Computed values

Formula, Space group, System, experimental value, Theory, Result
monoclinic CoNiGe2, P2_1/m, -, -, PET-OMat-S (machine-learned potential), cell volume per atom 13.1 Å^3/atom
Sr3AlIn2, P4/mmm, -, -, DFT (PBEsol), minimum optical phonon frequency ω_min at the Γ point (imaginary modes negative) 62.08 1/cm
tetragonal Zn3BeTe4, I-42m, Zn-on-Be antisite, -, DD-RSH-CAM, transition level ε(0/2-) measured from the VBM 3.13 eV; transition level ε(0/2-) measured down from the CBM 0.01 eV
hexagonal Mg3MoN4, P6_3mc, -, -, r2SCAN meta-GGA, shear elastic modulus 58 GPa; Young's modulus E 151 GPa
monoclinic Ta2O5, C2, "(001) surface, top layer O, then Ta, from the bulk band edges", Ta2O5 (phase not stated): surface electron affinity = 3.3 eV, HSE06 hybrid DFT, surface electron affinity 6.57 eV
monoclinic C8H10Ag2N6O4S, C2/c, -, -, r2SCAN+rVV10, electron band mass 5.80 m_0
Y3Mg5, Cmmm, -, -, r2SCAN with the coupling to phonons, "γ (r2SCAN, with SOC correction if any) 15.51 mJ/(mol K²)"
tetragonal MgAgZn2, I-4m2, -, -, r2SCAN meta-GGA, imaginary part of the dielectric constant due to interband transitions at 0.5 eV 56; imaginary part of the dielectric constant due to interband transitions at 0.75 eV 102; imaginary part of the dielectric constant due to interband transitions at 1 eV 55; imaginary part of the dielectric constant due to interband transitions at 1.25 eV 31; imaginary part of the dielectric constant due to interband transitions at 1.5 eV 26; imaginary part of the dielectric constant due to interband transitions at 2 eV 23